Calculated properties

At the r²SCAN level, Ca4 Cu1 Rh1 [#15] shows an energy above hull (E_hull) of 31 meV per atom, a cohesive energy Ec of 3.15 eV per atom, a DOS(EF) of 0.53 per eV per atom, a bare electronic specific heat coefficient γ of 7.50 mJ/(mol K²) and a crystallographic density Dx of 3.22 g/cm^3.
At the r²SCAN level, Sr2AuGaN [P21/m] shows an energy above hull (E_hull) of 51 meV per atom, a cohesive energy Ec of 3.65 eV per atom, a DOS(EF) of 0.60 per eV per atom, a bare electronic specific heat coefficient γ of 7.05 mJ/(mol K²), a crystallographic density Dx of 6.42 g/cm^3 and a formation energy with SOC of -0.731 eV per atom.
At the r²SCAN level, Cu2AuZn2 [C2/m] shows an energy above hull (E_hull) of 8 meV per atom, a cohesive energy Ec of 2.97 eV per atom, a DOS(EF) of 0.23 per eV per atom, a bare electronic specific heat coefficient γ of 2.75 mJ/(mol K²), a crystallographic density Dx of 11.13 g/cm^3 and a formation energy with SOC of -0.147 eV per atom.
At the PBEsol+DMFT level, Ni2 Sc2 Zn1 [#71] shows a Sommerfeld coefficient of 8.040 mJ/(mol K²).